First-principles data

Crystal & Symmetry & Method & DMC atomization energy per atom [eV/atom] \\
\hline
SiSe & Cmc21 & diffusion Monte Carlo on cohesion (with LDA's fixed nodes) & 4.00 \\
Mg3B6C8 & C2/c & diffusion Monte Carlo on cohesion (with LDA's fixed nodes) & 6.13 \\
CHCl3 & Pnma & diffusion Monte Carlo on cohesion (with LDA's fixed nodes) & 3.07 \\
chalcopyrite MgSiAs$_2$ & I$\bar{4}$2d, no. 122 & diffusion Monte Carlo on cohesion (with LDA's fixed nodes) & 3.43 \\
AlOF & Pnma, no. 62 & diffusion Monte Carlo on cohesion (with LDA's fixed nodes) & 5.975 \\
Al2AsP & P-4m2 & diffusion Monte Carlo on cohesion (with LDA's fixed nodes) & 4.03 \\
Cs$_2$C$_2$ & P$\bar{6}$2m, no. 189 & diffusion Monte Carlo on cohesion (with LDA's fixed nodes) & 4.08 \\